DFT results

With r2SCAN+rVV10, we obtain for a random solid solution of Fe<sub>0.25</sub>Pb<sub>0.75</sub>S in Fm-3m (remark: The cell didn't keep the structure that is given, since its atoms lie 0.40 Å (rms) from their sites and it was strained by 4%, so its values are those of a distorted form) a ⟨Pb–S⟩ bond length of 2.98 Å and a ⟨Fe–S⟩ bond length of 2.81 Å.

Calculations on a random solid solution of As<sub>2</sub>S<sub>1.875</sub>O<sub>1.125</sub> in P2<sub>1</sub>/c with r2SCAN+rVV10 (remark: The cell didn't keep the structure that is given, since its atoms moved up to 1.7 Å from their sites and it was strained by 7%, so its values are those of a distorted form) yield a ⟨As–S⟩ bond length of 2.27 Å and a ⟨As–O⟩ bond length of 1.81 Å.